Task: estimate the DFT (r2SCAN) result for Hf2Ti4In2C [Immm].
Answer: hull distance 62 meV/atom, E_coh 5.27 eV per atom, total density of states (TDOS) at EF 0.60 per eV per atom, unrenormalised electronic heat capacity coefficient 12.78 mJ/(mol K²), crystallographic density Dx 8.25 g/cm³ and spin-orbit-corrected formation energy per atom -0.393 eV per atom

Q: What does DFT (r2SCAN) give for Ag7Au2 [P-62m]?
A: The hull distance is 34 meV/atom, the E_coh is 3.01 eV per atom, the total density of states (TDOS) at EF is 0.25 per eV per atom, the unrenormalised electronic heat capacity coefficient is 5.31 mJ/(mol K²), the crystallographic density Dx is 12.1 g/cm³ and the spin-orbit-corrected formation energy per atom is -0.020 eV per atom.

Q: What does PET-OMat, harmonic, on a structure that the potential relaxed and DFT didn't give for Ti5Ge [P21/m]?
A: The MLIP ratio of the top to the bottom of the first phonon gap (1 if gapless) is 1, the ZPE (MLIP) is 33.0 meV/atom and the vibrational entropy at 298 K from a machine-learning potential is 187.2 J/(mol K).

Q: What does DFT (r2SCAN) give for Nb6MoIn [Pm-3]?
A: The hull distance is 24 meV/atom, the E_coh is 5.88 eV per atom, the total density of states (TDOS) at EF is 0.66 per eV per atom, the unrenormalised electronic heat capacity coefficient is 12.48 mJ/(mol K²) and the crystallographic density Dx is 8.81 g/cm³.

Task: estimate the DFT (r2SCAN) result for TaCoAl2 [P4/mmm].
Answer: hull distance 42 meV/atom, E_coh 5.39 eV per atom, total density of states (TDOS) at EF 0.45 per eV per atom, unrenormalised electronic heat capacity coefficient 4.20 mJ/(mol K²), crystallographic density Dx 8.78 g/cm³ and spin-orbit-corrected formation energy per atom -0.418 eV per atom

Task: estimate the DFT (r2SCAN) result for LaZrSbO6 [P312].
Answer: heat capacity Cv at 50 K 31.5 J/(mol K), heat capacity Cv at 100 K 73.8 J/(mol K), heat capacity Cv at 200 K 137.7 J/(mol K), heat capacity Cv at 298 K 172.8 J/(mol K), heat capacity Cv at 600 K 208.8 J/(mol K) and heat capacity Cv at 1000 K 218.7 J/(mol K)

Q: What does DFT (r2SCAN) give for Fe3InSn2 [P6/mmm]?
A: The hull distance is 50 meV/atom, the E_coh is 3.77 eV per atom, the total density of states (TDOS) at EF is 0.40 per eV per atom, the unrenormalised electronic heat capacity coefficient is 5.64 mJ/(mol K²), the crystallographic density Dx is 7.94 g/cm³ and the spin-orbit-corrected formation energy per atom is 0.050 eV per atom.

Q: What does DFT (r2SCAN) give for Pd6Cu2Ga [Fmmm]?
A: The hull distance is 0.0 meV/atom, the E_coh is 4.21 eV per atom, the total density of states (TDOS) at EF is 0.43 per eV per atom, the unrenormalised electronic heat capacity coefficient is 9.00 mJ/(mol K²) and the crystallographic density Dx is 11 g/cm³.

Task: estimate the DFT (r2SCAN) result for Sc2Rh2Ga3 [C2/m].
Answer: hull distance 54 meV/atom, E_coh 4.77 eV per atom, total density of states (TDOS) at EF 0.46 per eV per atom, unrenormalised electronic heat capacity coefficient 7.56 mJ/(mol K²) and crystallographic density Dx 7.17 g/cm³

Task: estimate the r2SCAN+rVV10 result for Sc4C2F3 [P-3m1].
Answer: hull distance 49 meV/atom, E_coh 6.21 eV per atom, total density of states (TDOS) at EF 0.29 per eV per atom, unrenormalised electronic heat capacity coefficient 6.21 mJ/(mol K²) and crystallographic density Dx 3.74 g/cm³

Task: estimate the PBEsol+DMFT result for ZrMo [P4/nmm].
Answer: Sommerfeld parameter γ 4.534 mJ/(mol K²)

Task: estimate the DFT (r2SCAN) result for Ti5NbC5 [C2/m].
Answer: hull distance 32 meV/atom, E_coh 7.08 eV per atom, total density of states (TDOS) at EF 0.34 per eV per atom, unrenormalised electronic heat capacity coefficient 8.9 mJ/(mol K²) and crystallographic density Dx 5.25 g/cm³

Q: What does r2SCAN+rVV10 give for K3Bi2MnSe6 [C2/m]?
A: The hull distance is 52 meV/atom, the E_coh is 3.22 eV per atom, the total density of states (TDOS) at EF is 0.15 per eV per atom, the unrenormalised electronic heat capacity coefficient is 4.3 mJ/(mol K²), the crystallographic density Dx is 5.23 g/cm³ and the spin-orbit-corrected formation energy per atom is -0.879 eV per atom.

Task: estimate the DFT (r2SCAN) result for TbMoB4 [Pbam].
Answer: phonon entropy Sph(50 K) 3.6 J/(mol K), phonon entropy Sph(100 K) 16.8 J/(mol K), phonon entropy Sph(200 K) 51.0 J/(mol K), phonon entropy Sph(298 K) 84.0 J/(mol K), phonon entropy Sph(600 K) 166.2 J/(mol K) and phonon entropy Sph(1000 K) 237.0 J/(mol K)

Q: What does DFT (r2SCAN) give for PdPt3Ga4 [R3]?
A: The hull distance is 13 meV/atom, the E_coh is 4.75 eV per atom, the total density of states (TDOS) at EF is 0.21 per eV per atom, the unrenormalised electronic heat capacity coefficient is 4.00 mJ/(mol K²), the crystallographic density Dx is 13.57 g/cm³ and the spin-orbit-corrected formation energy per atom is -0.658 eV per atom.

Task: estimate the DFT (r2SCAN) result for Co3Te8 [R-3].
Answer: hull distance 39 meV/atom, E_coh 3.04 eV per atom, total density of states (TDOS) at EF 0.18 per eV per atom, unrenormalised electronic heat capacity coefficient 4.7 mJ/(mol K²), crystallographic density Dx 7.69 g/cm³ and spin-orbit-corrected formation energy per atom -0.092 eV per atom

Q: What does a learned potential, harmonic, on a structure that the potential relaxed and DFT didn't give for PbCdO3 [R-3]?
A: The MLIP ratio of the top to the bottom of the first phonon gap (1 if gapless) is 1.16, the ZPE (MLIP) is 55.1 meV/atom and the vibrational entropy at 298 K from a machine-learning potential is 121.0 J/(mol K).

Q: What does DFT (r2SCAN) give for ordered Mg0.5Zn0.5Ag [Imm2]?
A: The hull distance is 15 meV/atom, the E_coh is 2.35 eV per atom, the total density of states (TDOS) at EF is 0.21 per eV per atom, the unrenormalised electronic heat capacity coefficient is 1.02 mJ/(mol K²) and the crystallographic density Dx is 7.62 g/cm³.

Q: What does PBEsol+DMFT give for MgNi2Ga [P4/mmm]?
A: The Sommerfeld parameter γ is 8.300 mJ/(mol K²).

Task: estimate the DFT (r2SCAN) result for Ba2Eu3Si7 [P-62m].
Answer: hull distance 0.0 meV/atom, E_coh 4.19 eV per atom, total density of states (TDOS) at EF 0.43 per eV per atom, unrenormalised electronic heat capacity coefficient 12.2 mJ/(mol K²) and crystallographic density Dx 5.06 g/cm³

Task: estimate the PBEsol+DMFT result for the CsCl-type ScCo (110) surface (10.9 Å thick layer).
Answer: Sommerfeld parameter γ 7.698 mJ/(mol K²)

Q: What does PBEsol+DMFT give for CrCo4Rh2Pd [P-4m2] (on the lattice of CrIr4Rh2Pd)?
A: The Sommerfeld parameter γ is 165.36 mJ/(mol K²).

Task: estimate the DFT (r2SCAN) result for YMgCu4 [F-43m].
Answer: phonon entropy Sph(50 K) 16.8 J/(mol K), phonon entropy Sph(100 K) 65.4 J/(mol K), phonon entropy Sph(200 K) 147.0 J/(mol K), phonon entropy Sph(298 K) 202.2 J/(mol K), phonon entropy Sph(600 K) 304.2 J/(mol K) and phonon entropy Sph(1000 K) 379.8 J/(mol K)

Q: What does DFT (r2SCAN) give for CrFeP [P21/m]?
A: The hull distance is 49 meV/atom, the E_coh is 4.31 eV per atom, the total density of states (TDOS) at EF is 0.41 per eV per atom, the unrenormalised electronic heat capacity coefficient is 2.85 mJ/(mol K²) and the crystallographic density Dx is 6.58 g/cm³.

Q: What does DFT (r2SCAN) give for RuIrO4 [I41md]?
A: The heat capacity Cv at 50 K is 8.4 J/(mol K), the heat capacity Cv at 100 K is 32.4 J/(mol K), the heat capacity Cv at 200 K is 75.6 J/(mol K), the heat capacity Cv at 298 K is 103.2 J/(mol K), the heat capacity Cv at 600 K is 135.0 J/(mol K) and the heat capacity Cv at 1000 K is 144.0 J/(mol K).

Task: estimate the DFT (r2SCAN) result for ZnPd2Se3 [P-3m1].
Answer: hull distance 173 meV/atom, E_coh 3.25 eV per atom, total density of states (TDOS) at EF 0.11 per eV per atom, unrenormalised electronic heat capacity coefficient 1.62 mJ/(mol K²) and crystallographic density Dx 7.31 g/cm³

Q: What does PBEsol+DMFT give for HfWMn4 [F-43m] (+4.5% [111] uniaxial strain, lateral dimensions fixed)?
A: The Sommerfeld parameter γ is 45.684 mJ/(mol K²).

Task: estimate the DFT (r2SCAN) result for IrPt2Ge4 [C2/m].
Answer: hull distance 38 meV/atom, E_coh 5.23 eV per atom, total density of states (TDOS) at EF 0.23 per eV per atom, unrenormalised electronic heat capacity coefficient 3.78 mJ/(mol K²), crystallographic density Dx 12.2 g/cm³ and spin-orbit-corrected formation energy per atom -0.346 eV per atom

Task: estimate the DFT (r2SCAN) result for NbVIr2 [P4/mmm].
Answer: hull distance 8 meV/atom, E_coh 6.94 eV per atom, total density of states (TDOS) at EF 0.52 per eV per atom, unrenormalised electronic heat capacity coefficient 4.92 mJ/(mol K²), crystallographic density Dx 14.84 g/cm³ and spin-orbit-corrected formation energy per atom -0.603 eV per atom

Q: What does r2SCAN+rVV10 give for La2Pt2Bi [P4/mbm]?
A: The hull distance is 34 meV/atom, the E_coh is 5.83 eV per atom, the total density of states (TDOS) at EF is 0.51 per eV per atom, the unrenormalised electronic heat capacity coefficient is 6.05 mJ/(mol K²), the crystallographic density Dx is 11.6 g/cm³ and the spin-orbit-corrected formation energy per atom is -1.131 eV per atom.

Q: What does DFT (r2SCAN) give for Pd2Pt [P-3m1]?
A: The hull distance is 9 meV/atom, the E_coh is 4.65 eV per atom, the total density of states (TDOS) at EF is 1.50 per eV per atom, the unrenormalised electronic heat capacity coefficient is 10.65 mJ/(mol K²), the crystallographic density Dx is 14.99 g/cm³ and the spin-orbit-corrected formation energy per atom is -0.027 eV per atom.

Task: estimate the DFT (r2SCAN) result for Na2Pd2NpS4 [C2/m].
Answer: hull distance 130 meV/atom, E_coh 4.09 eV per atom, total density of states (TDOS) at EF 0.31 per eV per atom, unrenormalised electronic heat capacity coefficient 6.57 mJ/(mol K²), crystallographic density Dx 5.63 g/cm³ and spin-orbit-corrected formation energy per atom -1.144 eV per atom